- ordered Cs₀.₄Rb₀.₆H [C2/m]: DFT-r2SCAN avg. 1NN shell distance (Rb site) 2.919 Å
- CdBe₄Te₅ [I4̄m2]: the study of doping limits (r2SCAN+rVV10, against HSE06's band edges) n-type doping limit (E_CBM − EF) 1.00 eV, p-type dopability limit above the valence band edge -0.83 eV, minimum of the electron and hole doping limits -0.83 eV
- C₈H₅CuN₇O₂ [P1̄]: r2SCAN+rVV10 magnetic moment 0.04 μB/atom
- Y6AuTe2 [Pnma]: r2SCAN+rVV10 shear modulus 31.0 GPa, modulus of elasticity 79.8 GPa, Poisson's coefficient ν 0.29, mass per unit volume 6.39 g/cc, bulk modulus 62.5 GPa
- NbMoRhIr [Pmmm]: DFT-r2SCAN electric field gradient (EFG) Vzz at niobium nuclei 1.33 ×10²¹ V/m², EFG asymmetry parameter η at the Nb site 0.88, absolute value of eQV_zz/h at the niobium nucleus 10.3 MHz, highest Nb NQR frequency 1.60 MHz, electric field gradient (EFG) Vzz at molybdenum nuclei -1.34 ×10²¹ V/m²
- LiCa2ScTe4 [P2/m]: r2SCAN+rVV10 shifted to the HSE06 gap calculated absorption onset relative to the band gap 0.65 eV, E_onset (direct absorption, α = 10/μm) 2.52 eV, α_direct at λ = 589 nm 0.74 per μm, ideal PCE at 0.5 μm absorber thickness (direct transitions only) 18.8 %
- Ir₂MnGa [P4/mmm]: DFT-r2SCAN electronic density of states at the Fermi level N(EF) 0.43 per eV per atom
- BaPu₄S₈ [C2/m]: r2SCAN+rVV10 Fermi-level DOS including spin-orbit effects 0.81 per eV per atom